{"compound": "Li2AuSn", "space_group": "F-43m, No. 216", "method": "DFT (PBEsol)", "frequency of the lowest Γ-point optical mode (negative values denote imaginary frequencies) [cm-1]": 116.4, "coefficient of linear expansion at 300 K averaged over the three principal axes [10⁻⁶/K]": 20.30, "Grüneisen constant γ at 300 K": 1.761, "C_p(300 K) [J/(mol K)]": 94.48, "S at 298.15 K [J/(mol K)]": 135.72}